With HSEsol, we obtain for Hf1 N2 V1 Zr1 (R3m, #160) a conventional cell volume (hexagonal axes) of 183.2 Å³ and a number of atoms in the cell of 15.
With r2SCAN, we obtain for Hg1 Na2 Se4 Sn1 (Pmn2$_1$, #31) a conventional cell volume (Z = 2) of 498.1 Å³.
Calculations on F2 Ge1 H2 (C2/m, #12) with rVV10 yield a conventional cell volume (10 atoms) of 137.5 Å³.
Calculations on Ag1 F6 Rb2 Tl1 (Fm$\bar{3}$m, #225) with MACE-MPA-0 (machine-learned potential) yield a conventional cell volume (40 atoms) of 793.1 Å³ and a volume per atom of 19.83 Å³.
With r2SCAN, we obtain for Y5Rh2Au2 (Cmce) a conventional cell volume of 853.9 Å³ and a number of atoms in the cell of 36.
With PBE, we obtain for Mn1 Rb1 S3 Sm1 (Cmcm, #63) a conventional cell volume of 666.2 Å³ and a number of formula units Z of 4.
Calculations on Ag1 Au1 In2 (P3m1, #156) with r2SCAN yield a conventional cell volume of 86.54 Å³, a number of atoms in the cell of 4 and a volume per atom of 21.64 Å³.
Calculations on K2EuSb5 (Cmc21) with PBE+U yield a conventional cell volume (32 atoms) of 1166 Å³.
Calculations on Cu2 Nb1 (Immm, #71) with PBEsol yield a conventional cell volume (Z = 2) of 80.83 Å³.
Calculations on Pb2SSe (R-3m) with optB88-vdW yield a conventional cell volume (hexagonal axes, 12 atoms) of 338.3 Å³.
Calculations on Gd6O7NF (Cm) with r2SCAN yield a conventional cell volume of 437.7 Å³, a number of atoms in the cell of 30 and a volume per atom of 14.59 Å³.
With r2SCAN, we obtain for Ag4 Ti1 (I4/m, #87) a conventional cell volume of 170.0 Å³ and a number of atoms in the cell of 10.